r2SCAN meta-GGA run on CaNiO3 (space group I4/mcm) finished: conventional cell volume (20 atoms) = 201.7 Å³
optB88-vdW run on fcc Rh finished: conventional cell volume (4 atoms) = 56.28 Å³
HSE06+D3 run on spinel ZnCr2Se4 (remark: D3 may have made this false) finished: conventional cell volume = 1118 Å³, number of formula units Z = 8
r²SCAN+U run on NbVMoO6 (space group C2/c) finished: conventional cell volume (36 atoms) = 398.2 Å³
DFT-LDA run on calcium nickel cobalt carbide CaNiCoC2 (space group I-4m2, #119) finished: conventional cell volume = 109.4 Å³, number of atoms in the cell = 10
r²SCAN+rVV10 run on FeZrCl6 (space group P-31c) finished: conventional cell volume (16 atoms) = 391.7 Å³, volume per atom = 24.48 Å³
r2SCAN meta-GGA run on Y5Ge2O12 (space group C2/m) finished: conventional cell volume (38 atoms) = 483.0 Å³, volume per atom = 12.71 Å³
r²SCANh run on scandium titanium oxide Sc2Ti2O7 (space group C2/c, #15) finished: conventional cell volume = 954.8 Å³, number of atoms in the cell = 88, volume per atom = 10.85 Å³
r2SCAN meta-GGA run on chromium tungsten chloride CrWCl6 (space group Cm, #8) finished: conventional cell volume = 748.2 Å³, number of formula units Z = 4
r²SCAN+U run on potassium magnesium chromium fluoride K2MgCrF6 (space group Cmmm, #65) finished: conventional cell volume (Z = 2) = 272.0 Å³, volume per atom = 13.60 Å³
MACE-MPA-0 (machine-learned potential) run on intermetallic Ni5Al (space group Cmmm, #65) finished: conventional cell volume = 134.2 Å³, number of formula units Z = 2
r²SCAN+rVV10 run on Mg2GeTeBr4 (space group P3m1, #156) finished: conventional cell volume = 449.3 Å³, number of atoms in the cell = 16